Computed values

formula & space group & functional & result \\
\hline
Mn2TaSe6 & No. 12 & r2SCAN+rVV10 & exfoliation energy per unit area 22.2 meV Å⁻²; exfoliation energy without dispersion correction 5.4 meV Å⁻² \\
YbSiTe3 & No. 148 & r2SCAN+rVV10 & exfoliation energy per unit area 15.7 meV Å⁻²; E_exf per atom 72 meV/atom; exfoliation energy without layer relaxation 18.9 meV Å⁻²; N(E_F) of the monolayer 0.58 per eV per atom; monolayer WF 5.92 eV \\
CaSnI4 & No. 12 & r2SCAN+rVV10 & exfoliation energy per unit area 11.0 meV Å⁻²; E_exf per atom 64 meV/atom; monolayer ionization energy 6.08 eV \\
Nb3Si2Se4S2F6 & No. 143 & optB86b-vdW & exfoliation energy per unit area 13.3 meV Å⁻² \\
RbAgBi2Br8 & No. 2 & r2SCAN+rVV10 & exfoliation energy per unit area 10.0 meV Å⁻²; E_exf per atom 57 meV/atom; monolayer ionization energy 6.61 eV; χ (monolayer) 4.58 eV \\
Yb2Te5O13 & No. 2 & r2SCAN+rVV10 & exfoliation energy per unit area 48.9 meV Å⁻²; E_exf per atom 69 meV/atom; monolayer ionization energy 5.68 eV \\
Zr3NbSe8 & No. 166 & r2SCAN+rVV10 & exfoliation energy per unit area 18.3 meV Å⁻²; E_exf per atom 73 meV/atom; interlayer binding energy for an energetically more favourable stacking 20.7 meV Å⁻²; N(E_F) of the monolayer 0.22 per eV per atom; monolayer WF 5.31 eV \\
Ag3MgCl8 & No. 12 & r2SCAN+rVV10 & exfoliation energy per unit area 13.6 meV Å⁻²; E_exf per atom 56 meV/atom; N(E_F) of the monolayer 0.39 per eV per atom; monolayer WF 7.06 eV; net moment μ_net of the free-standing layer 2.78 μB per formula unit \\
Ta2PtSe7 & C2/m & r2SCAN+rVV10 & exfoliation energy per unit area 22.4 meV Å⁻²; exfoliation energy without dispersion correction 4.4 meV Å⁻² \\